DFT results

Task: estimate the HSE result for In$_{3}$S (R-3m).
Answer: unit cell volume (hexagonal axes) 306.4 Å³ and number of formula units Z 3

Q: What does r²SCAN give for vanadium nitride (Fm-3m)?
A: The volume of the unit cell (Z = 4) is 68.89 Å³.

Q: What does r²SCAN give for NaSrErF$_{6}$ (P3)?
A: The unit cell volume is 114.9 Å³ and the number of formula units Z is 1.

Q: What does DFT-LDA give for AuAlS2 (C2/m)?
A: The conventional cell volume is 148.9 Å³, the number of formula units Z is 2 and the volume per atom is 18.62 Å³.

Q: What does r²SCAN give for LuSF (R-3m)?
A: The volume of the conventional unit cell (hexagonal axes) is 330.1 Å³ and the number of atoms in the cell is 18.

Task: estimate the PET-OMat-S (machine-learned potential) result for gold(I) chloride (P6$_{3}$mc) (remark: doubtful: it relaxed to a cell whose proportions differ from the given one's by over 8%).
Answer: unit cell volume 99.29 Å³, number of atoms in the cell 4 and volume per atom 24.82 Å³

Task: estimate the GGA-PBEsol result for Ce$_{2}$NAs (P3m1).
Answer: volume of the conventional unit cell (4 atoms) 100.1 Å³

Task: estimate the r²SCAN result for AgMn$_{2}$FeSe$_{4}$ (P-42m).
Answer: unit cell volume (8 atoms) 197.9 Å³